| compound | space group | functional | result |
|---|---|---|---|
| ordered SnSe0.5S0.5 | Pmc2_1, no. 26 | HSE06 with spin-orbit coupling | difference between the direct and fundamental band gaps (HSE06+SOC) 0.31 eV; HSE06 band gap reduction due to spin-orbit coupling 0.04 eV |
| BaTi2N2Se2 | Immm, no. 71 | GW (G0W0 from r2SCAN) | computed energy gap 1.03 eV |
| KLiSe | P4/nmm, no. 129 | r2SCAN meta-GGA | shear modulus of elasticity 16 GPa; Young's modulus 41 GPa |
| Li5Lu3Pd8 | Pm-3m | a learned potential, quasi-harmonic to first order, on a structure that the potential relaxed and DFT didn't | direction-averaged linear CTE at 300 K (MLIP) 15.2 ppm/K; mean linear thermal expansion coefficient from 300 to 1000 K predicted by a machine-learning potential 16.1 ppm/K; average Grüneisen parameter at 300 K from a machine-learning potential 1.71; thermal pressure coefficient at 300 K from a machine-learning potential 4.10 MPa/K; linear thermal expansion coefficient along the a axis at 300 K from a machine-learning potential 15.2 ppm/K; linear thermal expansivity parallel to b at T = 300 K (machine-learned force field) 15.2 ppm/K |